Simulation summary

CsLiH2O2 in Pm was studied in DFT-PBEsol, where its cell volume equals 90.85 Å³ and its number of formula units Z equals 1.